First-principles data

aluminum(100)/1L-MoSi2N4 junction; r²SCAN+rVV10 with HSE06 band edges (remark: this method failed a lab check: a barrier's change between two contacts, against spectra); Schottky barrier Φ_n: 0.684 eV; Schottky barrier Φ_p: 1.69 eV
ZrBi on top of gallium nitride (0001); r²SCAN with HSE06 band edges (remark: this method failed its lab check); Schottky barrier Φ_n: 0.54 eV; Schottky barrier Φ_p: 2.61 eV
fcc rhodium(100) on tetragonal tungsten trioxide (001); r²SCAN+rVV10 with HSE06 band edges (remark: this method failed a lab check: a barrier's change between two metals on one substrate); Schottky barrier Φ_n: -0.44 eV; Schottky barrier Φ_p: 2.10 eV
HfGa3 on top of silicon(001); r²SCAN with HSE06 band edges (remark: this method failed its lab check); Schottky barrier Φ_n: 0.18 eV; Schottky barrier Φ_p: 0.94 eV
Zr5Te4 on 6H-SiC(0001); r²SCAN with HSE06 band edges (remark: this method failed its lab check); Schottky barrier Φ_n: 0.86 eV; Schottky barrier Φ_p: 2.05 eV
cubic LaZn(111) on antifluorite magnesium silicide (111); r²SCAN+rVV10 with HSE06 band edges (remark: this method failed a lab check: a barrier's change between two metals on one substrate); Schottky barrier Φ_n: -0.0587 eV; Schottky barrier Φ_p: 0.596 eV
tetragonal molybdenum dioxide (101) on cubic lithium sulfide (110), fit 2; r²SCAN+rVV10 with HSE06 band edges (remark: this method failed a lab check: a barrier's change between two metals on one substrate); Schottky barrier Φ_n: 2.12 eV; Schottky barrier Φ_p: 2.21 eV
arsenic(01-12)/1L-MoSi2N4 junction; r²SCAN+rVV10 with HSE06 band edges (remark: this method failed a lab check: a barrier's change between two contacts, against spectra); Schottky barrier Φ_n: 0.766 eV; Schottky barrier Φ_p: 1.611 eV